Computed values

AgCuSe4 [#19]; HSE06; theoretical least direct gap: 0.85 eV; theoretical band gap with spin-orbit coupling: 0.57 eV
Al13Ca3Gd9N4O44Si7 [#5]; HSE06; theoretical least direct gap: 4.17 eV
C13H19NO5 [P21]; HSE06; theoretical least direct gap: 5.86 eV; theoretical band gap with spin-orbit coupling: 5.83 eV
As2Cs2HgK2 [#166]; r²SCAN+rVV10; theoretical least direct gap: 1.11 eV; theoretical band gap with spin-orbit coupling: 0.92 eV